Computed values

Crystal  Space group  Theory  E$_{hull}$ [meV atom⁻¹]  Energy of cohesion [eV atom⁻¹]  Density of states at the Fermi level [per eV per atom]  γ$_{bare}$ [mJ/(mol K²)]  Calculated density [g cm⁻³]  Formation energy E$_f$ calculated with spin–orbit coupling (SOC) [eV atom⁻¹]
lanthanum magnesium telluride (La$_6$Mg$_{23}$Te)  Fm-3m  DFT-r2SCAN  0.0  2.42  0.60  42.6  3.18  -0.250
V$_2$RhIr intermetallic  Cmmm  DFT-r2SCAN  39  5.97  0.86  8.08  12.11  -0.492